Task: estimate the DFT-r2SCAN result for SmAu2Al2 intermetallic (space group P4/nmm, No. 129).
Answer: volume-normalised absorption cross-section of a small spherical particle in water over 400–700 nm 23 μm²/μm³ and volume-normalised absorption cross-section of a small spherical particle in water over 700–1350 nm 5.6 μm²/μm³

Task: estimate the DFT-r2SCAN result for Mg4In2Ga intermetallic (space group Immm, No. 71).
Answer: volume-normalised absorption cross-section of a small spherical particle in water over 400–700 nm 6.0 μm²/μm³ and volume-normalised absorption cross-section of a small spherical particle in water over 700–1350 nm 1.9 μm²/μm³